Computed values

r2SCAN predicts that La3ThN4 in Pm-3m has a unit cell volume (8 atoms) of 145.4 Å³ and a volume per atom of 18.17 Å³.
LDA predicts that LiAgSn₂Te₂F₂ in P4̄m2 has a cell volume V (8 atoms) of 159.8 Å³.
r2SCAN predicts that GaBAl₆N₄As₄ in P1 has a unit cell volume (Z = 1) of 236.8 Å³ and a volume per atom of 14.80 Å³.
r2SCAN predicts that La₃Pt₂Si₄ in C2/m has a conventional cell volume of 401.0 Å³ and a number of atoms in the cell of 18.
PET-OMat-S (machine-learned potential) gives LaAu₂ZnSi in I4̄m2 a cell volume (Z = 2) of 207.6 Å³.
rev-vdW-DF2 gives Sn₃SO₆ in P2₁/m a unit cell volume of 310.1 Å³, a number of formula units Z of 2 and a volume per atom of 15.50 Å³.
PET-MAD-S 1.6 (machine-learned potential) predicts that L12 Pd3Au in Pm-3m has a conventional cell volume of 62.59 Å³ and a number of formula units Z of 1.
PBEsol predicts that Au₈AgSn₂ in C2/m has a cell volume of 401.7 Å³ and a number of atoms in the cell of 22.
r²SCAN+rVV10 predicts that Ca₂Co₃As₄ in P4̄m2 has a conventional cell volume (9 atoms) of 155.3 Å³.
PET-OMat-S (machine-learned potential) gives Ti₆TaMoGe₄ in C2/m a volume of the unit cell of 383.9 Å³, a number of formula units Z of 2 and a volume per atom of 16.00 Å³.
r²SCAN+U predicts that K₃Mg₂MnF₉ in P3̄m1 has a volume of the conventional unit cell of 199.2 Å³ and a number of formula units Z of 1.
r²SCAN+rVV10 gives C24H26N4Ni2O16 in P-1 a conventional cell volume (Z = 1) of 676.1 Å³.